Simulation summary

Formula & Space group & Functional & Result \\
\hline
AgPd$_3$La$_2$Si$_4$ & P$\bar{4}$m2, tetragonal & r2SCAN & unscreened plasma energy of free electrons 4.78 eV; least unscreened plasma energy over polarisations 3.73 eV; lowest plasmon 14.55 eV; plasmonic quality −ε1/ε2 at 633 nm 0.11; sunlight absorbed by an opaque piece 43 %; daylight through a 10 nm film 34 % \\
AgPdScY & P4mm, tetragonal & r2SCAN & unscreened plasma energy of free electrons 5.62 eV; least unscreened plasma energy over polarisations 5.32 eV; lowest plasmon 11.24 eV; plasmonic quality −ε1/ε2 at 633 nm 0.53; sunlight absorbed by an opaque piece 39 %; daylight through a 10 nm film 52 % \\
Sn$_4$Pd$_9$Sr$_2$ & P$\bar{3}$m1, trigonal & r2SCAN & unscreened plasma energy of free electrons 4.99 eV; least unscreened plasma energy over polarisations 3.25 eV; lowest plasmon 11.46 eV; plasmonic quality −ε1/ε2 at 633 nm 0.76; sunlight absorbed by an opaque piece 35 %; daylight through a 10 nm film 44 % \\
Ir$_4$ScSr & F$\bar{4}$3m, cubic & r2SCAN & unscreened plasma energy of free electrons 3.43 eV; lowest plasmon 19.62 eV; plasmonic quality −ε1/ε2 at 633 nm 0.28; sunlight absorbed by an opaque piece 31 %; daylight through a 10 nm film 11 %; mean interband ε2 from 800 to 2500 nm 59 \\
AgPd$_3$Mg$_2$ & P4/mmm, tetragonal & r2SCAN & unscreened plasma energy of free electrons 6.65 eV; least unscreened plasma energy over polarisations 6.18 eV; plasmonic quality −ε1/ε2 at 633 nm 0.76; sunlight absorbed by an opaque piece 30 %; daylight through a 10 nm film 34 %; width of hyperbolic range 0.00 eV \\
Nb$_2$ZrSb & Cmcm, orthorhombic & r2SCAN & unscreened plasma energy of free electrons 3.33 eV; least unscreened plasma energy over polarisations 1.81 eV; lowest plasmon 18.79 eV; sunlight absorbed by an opaque piece 43 %; daylight through a 10 nm film 23 %; width of hyperbolic range 0.00 eV \\
In$_3$Ag$_4$MgBa$_2$ & P$\bar{4}$m2, tetragonal & r2SCAN & unscreened plasma energy of free electrons 4.03 eV; least unscreened plasma energy over polarisations 3.71 eV; lowest plasmon 8.82 eV; plasmonic quality −ε1/ε2 at 633 nm 0.72; sunlight absorbed by an opaque piece 33 %; daylight through a 10 nm film 34 % \\
Cu$_3$MgSr$_2$As$_4$ & P$\bar{4}$m2, tetragonal & r2SCAN & unscreened plasma energy of free electrons 4.35 eV; least unscreened plasma energy over polarisations 0.52 eV; lowest plasmon 14.35 eV; sunlight absorbed by an opaque piece 55 %; daylight through a 10 nm film 42 %; width of hyperbolic range 1.08 eV \\
YMg7Zn5 & Imm2 & r2SCAN & unscreened plasma energy of free electrons 4.70 eV; least unscreened plasma energy over polarisations 4.00 eV; lowest plasmon 11.80 eV; plasmonic quality −ε1/ε2 at 633 nm 0.72; sunlight absorbed by an opaque piece 26 %; daylight through a 10 nm film 14 % \\
Au$_2$Rh$_2$La$_3$Ge$_4$ & Immm, orthorhombic & r2SCAN & unscreened plasma energy of free electrons 3.28 eV; least unscreened plasma energy over polarisations 2.90 eV; lowest plasmon 13.64 eV; sunlight absorbed by an opaque piece 51 %; daylight through a 10 nm film 31 %; width of hyperbolic range 0.00 eV \\
Y$_8$CP$_3$Se$_4$ & R$\bar{3}$m, rhombohedral & r2SCAN & unscreened plasma energy of free electrons 3.83 eV; least unscreened plasma energy over polarisations 3.29 eV; lowest plasmon 16.71 eV; sunlight absorbed by an opaque piece 63 %; daylight through a 10 nm film 61 %; width of hyperbolic range 0.14 eV \\
Ni$_3$Ge & P6$_3$/mmc, hexagonal & r2SCAN & unscreened plasma energy of free electrons 4.17 eV; least unscreened plasma energy over polarisations 3.23 eV; lowest plasmon 18.59 eV; plasmonic quality −ε1/ε2 at 633 nm 0.32; sunlight absorbed by an opaque piece 38 %; daylight through a 10 nm film 25 % \\